Simulation summary

Q: What does r2SCAN give for Ca2Pd4Al3 (Cmce)?
A: The energy above hull is 10 meV/atom, the cohesive energy is 4.32 eV/atom, the states at Fermi level is 0.39 per eV per atom, the unenhanced Sommerfeld coefficient is 8.28 mJ/(mol K²) and the density is 6.01 g/cm³.

Task: estimate the r2SCAN result for PdCuZn2 (P4/mmm, no. 123).
Answer: energy above hull 15 meV/atom, cohesive energy 3.07 eV/atom, states at Fermi level 0.34 per eV per atom, unenhanced Sommerfeld coefficient 3.24 mJ/(mol K²) and density 9.40 g/cm³

Q: What does r2SCAN give for Ni3AuAs8 (R-3, no. 148)?
A: The energy above hull is 20 meV/atom, the cohesive energy is 3.56 eV/atom, the states at Fermi level is 0.29 per eV per atom, the unenhanced Sommerfeld coefficient is 8.3 mJ/(mol K²), the density is 8.01 g/cm³ and the formation energy with spin-orbit coupling is -0.208 eV/atom.

Q: What does r2SCAN give for Sc4V2In3N3 (C2/c, no. 15)?
A: The energy above hull is 72 meV/atom, the cohesive energy is 5.07 eV/atom, the states at Fermi level is 0.35 per eV per atom, the unenhanced Sommerfeld coefficient is 10.0 mJ/(mol K²) and the density is 5.85 g/cm³.

Q: What does r2SCAN give for FeAlSi (I4mm)?
A: The energy above hull is 39 meV/atom, the cohesive energy is 4.54 eV/atom, the states at Fermi level is 0.18 per eV per atom, the unenhanced Sommerfeld coefficient is 1.29 mJ/(mol K²) and the density is 5.08 g/cm³.

Task: estimate the r2SCAN result for LaHf2Co9 (R-3m).
Answer: energy above hull 80 meV/atom, cohesive energy 5.04 eV/atom, states at Fermi level 0.94 per eV per atom, unenhanced Sommerfeld coefficient 26.8 mJ/(mol K²), density 10.16 g/cm³ and formation energy with spin-orbit coupling -0.106 eV/atom

Q: What does r²SCAN+U give for Ca2CoFeO6 (P-1, no. 2)?
A: The energy above hull is 62 meV/atom, the states at Fermi level is 0.04 per eV per atom, the unenhanced Sommerfeld coefficient is 0.9 mJ/(mol K²) and the density is 4.54 g/cm³.

Q: What does r2SCAN give for Hf5Fe4Pd (P4/mmm, no. 123)?
A: The energy above hull is 71 meV/atom, the cohesive energy is 5.69 eV/atom, the states at Fermi level is 0.43 per eV per atom, the unenhanced Sommerfeld coefficient is 10.3 mJ/(mol K²), the density is 12.62 g/cm³ and the formation energy with spin-orbit coupling is -0.247 eV/atom.

Task: estimate the r2SCAN result for CaNi3Al2 (P6/mmm, no. 191).
Answer: energy above hull 22 meV/atom, cohesive energy 4.34 eV/atom, states at Fermi level 0.29 per eV per atom, unenhanced Sommerfeld coefficient 4.14 mJ/(mol K²) and density 5.02 g/cm³

Q: What does r2SCAN give for Y2NiCu4Ga3 (P-4m2)?
A: The energy above hull is 92 meV/atom, the cohesive energy is 4.08 eV/atom, the states at Fermi level is 0.60 per eV per atom, the unenhanced Sommerfeld coefficient is 14.2 mJ/(mol K²) and the density is 7.11 g/cm³.

Q: What does r2SCAN give for Ca2Ag3 (R-3m, no. 166)?
A: The energy above hull is 78 meV/atom, the cohesive energy is 2.77 eV/atom, the states at Fermi level is 0.41 per eV per atom, the unenhanced Sommerfeld coefficient is 4.75 mJ/(mol K²) and the density is 5.27 g/cm³.

Task: estimate the r2SCAN result for K2SrIn7 (Cmcm, no. 63).
Answer: energy above hull 0.0 meV/atom, cohesive energy 2.41 eV/atom, states at Fermi level 0.24 per eV per atom, unenhanced Sommerfeld coefficient 5.7 mJ/(mol K²) and density 5.33 g/cm³